First-principles data

compound & space group & functional & result \\
\hline
Ta$_{2}$NbRu & #123 & SCAN & cell volume V 65.66 Å³; number of formula units Z 1 \\
Cd$_{3}$PBrI$_{2}$ & #6 & r2SCAN & cell volume V (Z = 1) 248.6 Å³ \\